First-principles data

r²SCAN gives NdMn6Sn6 in Immm a ΔE_hull of 11 meV atom⁻¹, a total density of states (TDOS) at E_F of 0.60 per eV per atom, an unrenormalized Sommerfeld coefficient γ_0 of 18.5 mJ/(mol K²), a ρ of 7.61 g/cm3, a net magnetic moment excluding 4f moments of 2.24 μB per formula unit and a ΔE_f with SOC of -0.193 eV per atom.